According to DFT-r2SCAN, Ba4ZrSnO8 in Cmmm has a conventional cell volume of 466.2 Å³, a number of atoms in the cell of 28 and a volume per atom of 16.65 Å³.
According to DFT-PBEsol, Cu4ZnGe in P-1 (remark: doubtful: it relaxed to a cell whose proportions differ from the given one's by over 8%) has a cell volume V of 74.71 Å³, a number of atoms in the cell of 6 and a volume per atom of 12.45 Å³.
According to r2SCAN+D4, NaAlS2 in R-3m has a unit cell volume (hexagonal axes, 12 atoms) of 254.9 Å³.
According to DFT-r2SCAN, NiMnS2 in Pmc2_1 has a unit cell volume of 151.2 Å³ and a number of atoms in the cell of 8.
According to DFT-r2SCAN, ScRu2GeSi in I4mm has a volume of the unit cell (10 atoms) of 162.6 Å³.
At the SevenNet-l3i5 (machine-learned potential) level, Sc6CoTe2 in P-62m shows a cell volume of 195.5 Å³, a number of atoms in the cell of 9 and a volume per atom of 21.72 Å³.
According to r2SCAN+U, Na2MnTcO4 in P2/m has a unit cell volume of 90.48 Å³, a number of atoms in the cell of 8 and a volume per atom of 11.31 Å³.
According to DFT (LDA), CsNaCdSnS4 in I-4 has a conventional cell volume (Z = 2) of 428.6 Å³.
At the DFT-PBEsol level, NbVSi2 in Pmmm shows a volume of the conventional unit cell (Z = 1) of 56.70 Å³.
According to DFT-r2SCAN, LaPd2SbAs in P4/nmm has a unit cell volume (10 atoms) of 213.5 Å³ and a volume per atom of 21.35 Å³.
According to DFT-r2SCAN, Ti3PN in Cmcm has a unit-cell volume of 251.6 Å³, a number of formula units Z of 4 and a volume per atom of 12.58 Å³.
According to DFT-PBEsol, AgCd2InSe4 in Cm has a volume of the unit cell (Z = 2) of 444.4 Å³ and a volume per atom of 27.77 Å³.